Calculated properties

Crystal; Functional; Remark; Vibrational entropy (300 K) [k_B per atom]; Energy of zero-point motion [meV atom⁻¹]
non-crystalline Al0.53Y0.47O1.5; r2SCAN+rVV10; a learned potential made the glass; 2.08; 76.1
non-crystalline Ta2O5-SiO2-TeO2 (37 mol% Ta2O5 and 13.7 mol% SiO2, balance TeO2); r2SCAN+rVV10; a learned potential made the glass; 2.51; 71.5
non-crystalline B0.61H0.23N0.16 (density 2.078 g/cm³); r2SCAN+rVV10; a learned potential made the glass; 0.714; 169
non-crystalline La0.1818Hf0.1818O0.6364; r2SCAN+rVV10; a learned potential made the glass; 2.83; 58.1
non-crystalline Al2O3-La2O3-Ta2O5 (34 mol% La2O3 and 6 mol% Ta2O5, balance Al2O3); r2SCAN+rVV10; a learned potential made the glass; 2.21; 76.2
amorphous Ti75La25 oxide; r2SCAN+rVV10; a learned potential made the glass; 2.30; 70.0
non-crystalline GeO2-Ga2O3-SnO2-WO3 (28.6 mol% SnO2, 22.9 mol% WO3 and 14.3 mol% Ga2O3, balance GeO2); r2SCAN+rVV10; a learned potential made the glass; 2.38; 74.3
non-crystalline B0.63H0.18N0.12C0.07 (density 1.759 g/cm³); r2SCAN+rVV10; a learned potential made the glass; 0.824; 157
non-crystalline Si0.83B0.17O1.915; r2SCAN+rVV10; "a learned potential made the glass; the cells have voids"; 1.68; 109
non-crystalline B2O3/Al2O3-doped SiO2 (11.4 mol% B2O3 and 8.4 mol% Al2O3); r2SCAN+rVV10; "a learned potential made the glass; the cells have voids"; 1.70; 107
a-B25Co65Ta10; r²SCAN; a learned potential made the glass; 3.02; 51.0
a-Si5W28Zr67; r²SCAN; a learned potential made the glass; 4.64; 25.9
non-crystalline Ge6Sb6Te88; r2SCAN+rVV10; a learned potential made the glass; 6.16; 16.7
non-crystalline B37N5Ta5W53; r²SCAN; a learned potential made the glass; 2.98; 58.4
a-Fe70P5Si20Zr5; r²SCAN; a learned potential made the glass; 3.32; 41.4
a-B12Co83Cr5; r²SCAN; "a learned potential made the glass; some cells are partly ordered"; 3.25; 43.3
amorphous Zn49Si30In21 oxide; r2SCAN+rVV10; a learned potential made the glass; 2.42; 75.0
non-crystalline Nb0.2857O0.7143; r2SCAN+rVV10; "a learned potential made the glass; the cells have voids"; 2.39; 71.3
non-crystalline Sb42Se35Te23; r2SCAN+rVV10; a learned potential made the glass; 5.70; 19.5
non-crystalline Al0.5Si0.5OxNy (N/(N+O) = 0.38); r2SCAN+rVV10; a learned potential made the glass; 1.47; 101
non-crystalline Ge26Te74; r2SCAN+rVV10; a learned potential made the glass; 5.80; 19.5
amorphous Zr66.7Fe33.3; r²SCAN; a learned potential made the glass; 4.57; 25.9
non-crystalline Ge32Sb15Se28Te25; r2SCAN+rVV10; a learned potential made the glass; 5.32; 22.4
a-Al23Mo40Y20Zr17; r²SCAN; a learned potential made the glass; 4.14; 31.3
amorphous Ta56Au35Ti9; r²SCAN; "a learned potential made the glass; some cells are partly ordered"; 5.10; 22.2
non-crystalline Ta2O5-Nb2O5-HfO2-GeO2 (27.7 mol% HfO2, 23.8 mol% Nb2O5 and 18.5 mol% GeO2, balance Ta2O5); r2SCAN+rVV10; a learned potential made the glass; 2.41; 72.1
non-crystalline In2O3-Al2O3-SiO2 (30.6 mol% Al2O3 and 14.8 mol% SiO2, balance In2O3); r2SCAN+rVV10; a learned potential made the glass; 2.25; 74.0
non-crystalline Hf0.9Al0.1OxNy (N/(N+O) = 0.14); r2SCAN+rVV10; a learned potential made the glass; 2.41; 69.5
non-crystalline TiO2-PbO-Nb2O5 (20.9 mol% PbO and 4.7 mol% Nb2O5, balance TiO2); r2SCAN+rVV10; a learned potential made the glass; 2.44; 68.9
amorphous Hf50Nb37Ta13 oxide; r2SCAN+rVV10; a learned potential made the glass; 2.41; 70.3
a-B20Co61Ti19; r²SCAN; a learned potential made the glass; 2.99; 49.2
amorphous Si81Al12B7 oxide; r2SCAN+rVV10; "a learned potential made the glass; the cells have voids"; 1.71; 105